{"compound": "Cu₂O₂F", "space_group": "C2/c, monoclinic", "method": "DFT (r2SCAN)", "orbital-resolved DOS at EF for Cu 3d (eV⁻¹ per Cu atom)": 0.16, "orbital-resolved DOS at EF for O 2p (eV⁻¹ per O atom)": 0.15, "orbital-resolved DOS at EF for F 2p (eV⁻¹ per F atom)": 0.035}
{"compound": "Ho₅PdBi₂", "space_group": "Pnma, orthorhombic", "method": "r2SCAN+rVV10", "orbital-resolved DOS at EF for Ho 5d (eV⁻¹ per Ho atom)": 0.67, "orbital-resolved DOS at EF for Pd 4d (eV⁻¹ per Pd atom)": 0.12, "orbital-resolved DOS at EF for Bi 6s (eV⁻¹ per Bi atom)": 0.008, "orbital-resolved DOS at EF for Bi 6p (eV⁻¹ per Bi atom)": 0.079}
{"compound": "MnPt₅", "space_group": "C2/m, monoclinic", "method": "DFT (r2SCAN)", "orbital-resolved DOS at EF for Mn 3d (eV⁻¹ per Mn atom)": 0.24, "orbital-resolved DOS at EF for Pt 5d (eV⁻¹ per Pt atom)": 1.15}
{"compound": "Ca₂Ag₆In", "space_group": "P-3m1, trigonal", "method": "DFT (r2SCAN)", "orbital-resolved DOS at EF for Ca 3d (eV⁻¹ per Ca atom)": 0.49, "orbital-resolved DOS at EF for Ag 4d (eV⁻¹ per Ag atom)": 0.042, "orbital-resolved DOS at EF for In 5s (eV⁻¹ per In atom)": 0.086, "orbital-resolved DOS at EF for In 5p (eV⁻¹ per In atom)": 0.50}
{"compound": "Ag₂GaSe₃", "space_group": "Cc, monoclinic", "method": "r2SCAN+rVV10", "orbital-resolved DOS at EF for Ag 4d (eV⁻¹ per Ag atom)": 0.40, "orbital-resolved DOS at EF for Ga 4s (eV⁻¹ per Ga atom)": 0.008, "orbital-resolved DOS at EF for Ga 4p (eV⁻¹ per Ga atom)": 0.040, "orbital-resolved DOS at EF for Se 4p (eV⁻¹ per Se atom)": 0.83}
{"compound": "NiCoMnSe₃", "space_group": "P2₁/m, monoclinic", "method": "r2SCAN+rVV10", "orbital-resolved DOS at EF for Ni 3d (eV⁻¹ per Ni atom)": 0.51, "orbital-resolved DOS at EF for Co 3d (eV⁻¹ per Co atom)": 0.68, "orbital-resolved DOS at EF for Mn 3d (eV⁻¹ per Mn atom)": 0.14, "orbital-resolved DOS at EF for Se 4p (eV⁻¹ per Se atom)": 0.26}
{"compound": "NaCuPtO₄", "space_group": "C2/m, monoclinic", "method": "r2SCAN+U", "orbital-resolved DOS at EF for Cu 3d (eV⁻¹ per Cu atom)": 0.12, "orbital-resolved DOS at EF for Pt 5d (eV⁻¹ per Pt atom)": 0.48, "orbital-resolved DOS at EF for O 2p (eV⁻¹ per O atom)": 0.24}
{"compound": "MnPdSi", "space_group": "Pnma, orthorhombic", "method": "DFT (r2SCAN)", "orbital-resolved DOS at EF for Mn 3d (eV⁻¹ per Mn atom)": 0.42, "orbital-resolved DOS at EF for Pd 4d (eV⁻¹ per Pd atom)": 0.14, "orbital-resolved DOS at EF for Si 3p (eV⁻¹ per Si atom)": 0.26}